DFT-r2SCAN predicts that tetragonal AgGaS₂ has a spontaneous polarization of 0.0 μC/cm2.